## Cu5HgS4 (C2)
r2SCAN meta-GGA results
unit cell volume: 692.8 Å³
number of atoms in the cell: 40

## VReTcP (I-4)
r2SCAN meta-GGA results
unit cell volume: 424.6 Å³
number of formula units Z: 8

## Lu2O3 (Pbcn)
DFT (PBE) results
unit cell volume (20 atoms): 269.6 Å³

## CaCu (R-3m)
rev-vdW-DF2 results
unit cell volume (hexagonal axes, Z = 6): 313.0 Å³

## Mo3Mn4Al (R-3m)
r2SCAN meta-GGA results
unit cell volume (hexagonal axes, Z = 3): 345.1 Å³

## RbGaBiH (P3m1)
MS2 results
unit cell volume: 111.3 Å³
number of atoms in the cell: 4

## Ba2BiTaO6 (I4/m)
r2SCAN meta-GGA results
unit cell volume (20 atoms): 315.2 Å³
volume per atom: 15.76 Å³

## C42F28 (P-1)
rVV10 results
unit cell volume (70 atoms): 844.7 Å³
volume per atom: 12.07 Å³

## Pb2Te3 (C2/c)
r2SCAN+rVV10 results
unit cell volume (20 atoms): 680.6 Å³

## SnSi6C7 (R3m)
PET-OMat-S (machine-learned potential) results
unit cell volume (hexagonal axes): 473.4 Å³
number of formula units Z: 3
volume per atom: 11.27 Å³

## HfPdMnGa (F-43m)
DFT (PBEsol) results
unit cell volume (Z = 4): 234.5 Å³

## Ta3Ga (I-4)
r2SCAN meta-GGA results
unit cell volume (Z = 8): 556.2 Å³
volume per atom: 17.38 Å³

## DyTiSbO6 (P312)
HSE06 hybrid DFT results
unit cell volume: 111.9 Å³
number of atoms in the cell: 9

## Pb3Si3C2 (P3m1)
PET-OMat-S (machine-learned potential) results
unit cell volume (Z = 1): 159.8 Å³

## CsRbCa2P2 (P4mm)
PET-OMat-S (machine-learned potential) results
unit cell volume (6 atoms): 207.0 Å³

## Mg2Ir3Ge (P4/mmm)
r2SCAN meta-GGA results
unit cell volume (Z = 1): 86.58 Å³

## zinc tin antimonide (ZnSnSb2) (P-4m2)
r2SCAN+rVV10 results
unit cell volume (4 atoms): 124.2 Å³

## Rb2AgBr3 (Pnma)
r2SCAN+rVV10 results
unit cell volume (24 atoms): 811.7 Å³

## Al2Rh (P4/mmm)
r2SCAN meta-GGA results
unit cell volume (Z = 1): 50.44 Å³

## Zn2Hg2SSe3 (P3m1)
LDA+SOC results
unit cell volume: 189.2 Å³
number of atoms in the cell: 8

## CdCuO2 (P3m1)
r2SCAN meta-GGA results
unit cell volume (Z = 1): 54.24 Å³

## Zr2S5 (P2_1/m)
r2SCAN+rVV10 results
unit cell volume: 611.2 Å³
number of atoms in the cell: 28

## NaTl2WF6 (Fm-3m)
r2SCAN meta-GGA results
unit cell volume: 637.6 Å³
number of formula units Z: 4
volume per atom: 15.94 Å³

## SnBi2PbO6 (R3)
DFT (PBEsol) results
unit cell volume (hexagonal axes): 949.7 Å³
number of atoms in the cell: 60
volume per atom: 15.83 Å³